DFT results

[DFT (r2SCAN)] YHf2Co2 in No. 139: magnetic moment = 0.00 μB/atom
[DFT (r2SCAN)] CaMg2Cu2Si2 in No. 166: states at the Fermi level per eV per atom of its element (Ca 3d) = 0.34, states at the Fermi level per eV per atom of its element (Cu 3d) = 0.064, states at the Fermi level per eV per atom of its element (Si 3p) = 0.23
[DFT (r2SCAN)] CuP4 in No. 14: field gradient Vzz (Cu) = -1.40 ×10²¹ V/m², field gradient's asymmetry (Cu) = 0.41, quadrupole coupling size (Cu) = 7.46 MHz, highest NQR line (Cu) = 3.83 MHz
[r2SCAN with spin–orbit coupling] FeCo in No. 11: magnetic anisotropy constant = 0.10 MJ/m³, magnetic anisotropy energy = 0.0071 meV per magnetic atom, magnetic anisotropy field = 0.10 T, magnetic hardness parameter = 0.15, bound on the energy product = 192 kJ/m³, spin magnetisation = 2.41 T [experiment: Fe0.5Co0.5 (alloy): magnetic anisotropy constant -0.0068 MJ/m³ (293 K, K1; composition in %); FeCo (bcc, Im-3m): saturation magnetisation 2.45 T (300 K)]
[DFT (r2SCAN)] Pd6CuSb2 in C2/m: electrons per atom (filled shells, Pd 4d) = 9.4, band centre from the Fermi level (filled shells, Pd 4d) = -3.06 eV, electrons per atom (filled shells, Cu 3d) = 9.8, band centre from the Fermi level (filled shells, Cu 3d) = -2.43 eV, electrons per atom (filled shells, Sb 5s) = 1.5, band centre from the Fermi level (filled shells, Sb 5s) = -10.45 eV
[hybrid DFT (HSE06)] PdPtCl6 in C2/m: calculated band gap = 1.72 eV
[DFT (r2SCAN)] MoO3 in P-1: energy above hull = 0.0 meV/atom, cohesive energy = 5.61 eV/atom, density = 4.47 g/cm³ [experiment: MoO3 (molybdite, orthorhombic, Pnma): density 4.692 g/cm³ (294 K); MoO3 (rhombic, Pnma): cohesive energy 5.5367 eV per atom (0 K)]
[DFT (r2SCAN)] Sc4MgRh2 in No. 166: resistivity times mean free path along worst axis = 20.2 ×10⁻¹⁶ Ω m²
[r2SCAN+U] ZrVO4 in C2/m, at 600 K: frequency below which heat is carried (50%) = 68 cm-1, frequency below which heat is carried (90%) = 396 cm-1
[HISS] Ag4Al3 in Immm, +2% biaxial strain in the (001) plane: calculated band gap = 0.00 eV
[r2SCAN+rVV10 with HSE06 band edges] Cd3BeTe4 in No. 215, aluminum substitutional on beryllium (Al_Be): transition level above valence band (+1/0) = 2.08 eV, transition level below conduction band (+1/0) = 0.02 eV
[DFT (r2SCAN)] In6MoO12 in No. 148: lattice thermal conductivity in its best direction at 300 K by the Boltzmann equation in r2SCAN = 2.48 W/(m K)
[r2SCAN with spin–orbit coupling] TlPTeO5 in P-1: valence spin splitting = 0.00 meV, valence spin splitting coefficient α = 0.00 eV Å, conduction spin splitting = 0.00 meV, conduction spin splitting coefficient α = 0.00 eV Å
[DFT-LDA] SrNi2Cd in No. 166: volume = 20.1 Å³/atom
[DFT (r2SCAN)] Ni5Cu6 in C2/m: bulk modulus = 186 GPa
[r2SCAN+rVV10] La5As4Br in No. 87: states at the Fermi level per eV per atom of its element (La 5d) = 0.51, states at the Fermi level per eV per atom of its element (La 4f) = 0.086, states at the Fermi level per eV per atom of its element (As 4s) = 0.002, states at the Fermi level per eV per atom of its element (As 4p) = 0.074, states at the Fermi level per eV per atom of its element (Br 4p) = 0.028
[DFT (r2SCAN)] rhombohedral perovskite LaAlO3, vacancy–hydrogen defect pair (V_Al–H_i) (remark: a level of v_Al–H_i may be missing; at or just beyond a band edge in HSE06): transition level above valence band (-2/-4) = 4.68 eV
[DFT (r2SCAN)] Sc6Sb2P in P-62m: calculated band gap with spin-orbit coupling = 0.00 eV
[hybrid DFT (HSE06)] CaPtN in No. 131, (110) biaxial strain, ε_∥ = +4.5%, ε_⊥ = 0: calculated band gap = 0.00 eV
[SG4] AgCuCoSn in Pmmm, +3% shear strain between [010] and [100]: lowest optical phonon at the zone centre (negative if imaginary) = 82.37 cm⁻¹
[DFT (r2SCAN)] (100) BaZnO2 surface in No. 63, top layer BaZnO2, then BaZnO2, from the bulk band edges: surface ionization energy = 4.23 eV
[DFT (r2SCAN)] Pt9In2Ga in No. 123: calculated band gap with spin-orbit coupling = 0.00 eV
[DFT (r2SCAN)] pyrochlore Lu2Ti2O7 in Fd-3m, (111) surface (remark: may be polar): surface energy = 1.54 J/m2
[r2SCAN+SOC] Zr2Ge in I4/mcm: formation energy = -0.82 eV/atom
[r2SCAN+D3(BJ)] La2AgSi in No. 225: volume = 26.1 Å³/atom
[DFT (r2SCAN)] Ba3Rh2Ga9 in No. 71: colour CIELAB (L*) = 77, colour CIELAB (a*) = -1, colour CIELAB (b*) = 3, colour CIELAB (C*) = 3
[r2SCAN+rVV10 with HSE06 band edges] tetragonal FePt (100)/tetragonal SnO2 (100) (remark: this method failed a lab check: a barrier's change between two metals on one substrate): electron barrier = -0.509 eV, hole barrier = 3.36 eV
[r2SCAN+rVV10] Rh(001) on WO3(001) (monoclinic tungsten trioxide structure) (remark: this method failed a lab check: a work of adhesion's change between two substrates): work of separation = 0.97 J/m², work of adhesion (at most twice the metal's surface energy) = 0.97 J/m², contact angle = 133 degrees
[Boltzmann equation in the hybrid HSE06, with Fe's mass set to 88.9] pseudobrookite-type FeTi2O5, temperature: 300, mass of: Fe, mass: 88.9 (remark: without scattering by spins): lattice thermal conductivity along b at 300 K by the Boltzmann equation in HSE06, with one element's mass changed = 5.93 W/(m K), lattice thermal conductivity along c at 300 K by the Boltzmann equation in HSE06, with one element's mass changed = 6.29 W/(m K)
[r2SCAN+rVV10] AgF2 in No. 71: Neel temperature = 24 K, mean field temperature = 159 K, Curie Weiss temperature = -139 K, magnon bandwidth = 85 meV, fastest magnon speed = 36 km/s [experiment: AgF2 (α, Pbca): Néel temperature 163 K (canted antiferromagnet)]
[PET-OMat-S (machine-learned potential)] CoCrF6 in R-3 (remark: not the ground state): lowest optical phonon at the zone centre (negative if imaginary) = 113.1 cm⁻¹
[DFT (PBEsol)] Rb2Sb2STe2Se in No. 1: lowest optical phonon at the zone centre (negative if imaginary) = 23.85 cm⁻¹